We ran r²SCAN on orthorhombic CrMo2V3 (Cmmm) and found that its E_above_hull is 70 meV per atom, its cohesive energy is 4.82 eV per atom, its DOS(EF) is 0.80 per eV per atom, its Sommerfeld constant without mass enhancement is 11.28 mJ/(mol K²) and its mass per unit volume is 7.95 g cm⁻³.
When cubic Mn4La3SrO12 (Im-3m) is calculated with r2SCAN+U, the E_above_hull is 16 meV per atom, the DOS(EF) is 0.08 per eV per atom, the Sommerfeld constant without mass enhancement is 3.6 mJ/(mol K²) and the mass per unit volume is 6.49 g cm⁻³.
We ran r²SCAN on Hf7TiO16 (P1) and found that its vibrational entropy at 50 K is 29 J/(mol K), its vibrational entropy at 100 K is 108 J/(mol K), its vibrational entropy at 200 K is 288 J/(mol K), its vibrational entropy at 298 K is 449 J/(mol K), its vibrational entropy at 600 K is 804 J/(mol K) and its vibrational entropy at 1000 K is 1094 J/(mol K).
When tetragonal W5V4(100) surface (I4/mmm) (9.2 Å film) is calculated with PBEsol+DMFT, the Sommerfeld coefficient γ is 82.152 mJ/(mol K²).
When orthorhombic BiCoS (Pmn21) (+1.5% biaxial strain in the (010) plane) is calculated with PBEsol+DMFT, the Sommerfeld coefficient γ is 2.910 mJ/(mol K²).
When rhombohedral Ni2CoSr (R-3m) is calculated with r²SCAN, the E_above_hull is 50 meV per atom, the cohesive energy is 3.95 eV per atom, the DOS(EF) is 0.99 per eV per atom, the Sommerfeld constant without mass enhancement is 9.28 mJ/(mol K²) and the mass per unit volume is 5.90 g cm⁻³.
When tetragonal Cu2YbCa2O4Cl2 (I4/mmm) is calculated with r²SCAN, the E_above_hull is 68 meV per atom, the cohesive energy is 4.82 eV per atom, the DOS(EF) is 0.59 per eV per atom, the Sommerfeld constant without mass enhancement is 15.3 mJ/(mol K²), the mass per unit volume is 5.41 g cm⁻³ and the formation enthalpy with spin-orbit coupling is -2.285 eV per atom.
We ran r²SCAN on cubic Cu3Ni (Pm-3m) and found that its E_above_hull is 32 meV per atom, its cohesive energy is 4.05 eV per atom, its DOS(EF) is 0.47 per eV per atom, its Sommerfeld constant without mass enhancement is 4.48 mJ/(mol K²) and its mass per unit volume is 9.30 g cm⁻³.
When Ti2ZnN (P63/mmc) is calculated with r2SCAN, harmonic, the band-edge frequency ratio f_upper/f_lower of the first phononic bandgap calculated with r2SCAN (1 if no gap exists) is 1.06, the r2SCAN-calculated energy of zero-point motion is 56.9 meV per atom and the phonon entropy at 298 K calculated with r2SCAN is 90.4 J/(mol K).
When orthorhombic MoZrHf2C4 (Pmmm) is calculated with PBEsol+DMFT, the Sommerfeld coefficient γ is 8.200 mJ/(mol K²).
We ran r²SCAN on monoclinic Zn3Ag2F8 (C2/m) and found that its heat capacity at constant volume (50 K) is 83 J/(mol K), its heat capacity at constant volume (100 K) is 166 J/(mol K), its heat capacity at constant volume (200 K) is 256 J/(mol K), its heat capacity at constant volume (298 K) is 289 J/(mol K), its heat capacity at constant volume (600 K) is 315 J/(mol K) and its heat capacity at constant volume (1000 K) is 321 J/(mol K).
We ran PBEsol+DMFT on tetragonal In2Rh (I4/mcm) and found that its Sommerfeld coefficient γ is 3.741 mJ/(mol K²).
We ran r²SCAN on tetragonal MnNbGe (I4/mmm) and found that its E_above_hull is 48 meV per atom, its cohesive energy is 4.90 eV per atom, its DOS(EF) is 0.40 per eV per atom, its Sommerfeld constant without mass enhancement is 2.82 mJ/(mol K²) and its mass per unit volume is 8.10 g cm⁻³.
When tetragonal Al3Au4Cu (I4/mmm) is calculated with r²SCAN, the E_above_hull is 68 meV per atom, the cohesive energy is 3.82 eV per atom, the DOS(EF) is 0.22 per eV per atom, the Sommerfeld constant without mass enhancement is 4.08 mJ/(mol K²), the mass per unit volume is 12.44 g cm⁻³ and the formation enthalpy with spin-orbit coupling is -0.292 eV per atom.
When rhombohedral LuLaO3 (R-3) is calculated with r²SCAN, the vibrational entropy at 50 K is 12.0 J/(mol K), the vibrational entropy at 100 K is 37.5 J/(mol K), the vibrational entropy at 200 K is 86.5 J/(mol K), the vibrational entropy at 298 K is 125.5 J/(mol K), the vibrational entropy at 600 K is 204.5 J/(mol K) and the vibrational entropy at 1000 K is 266.5 J/(mol K).
We ran r2SCAN, harmonic on orthorhombic Ti2LiN3 (Immm) and found that its band-edge frequency ratio f_upper/f_lower of the first phononic bandgap calculated with r2SCAN (1 if no gap exists) is 1, its r2SCAN-calculated energy of zero-point motion is 76.3 meV per atom and its phonon entropy at 298 K calculated with r2SCAN is 89.4 J/(mol K).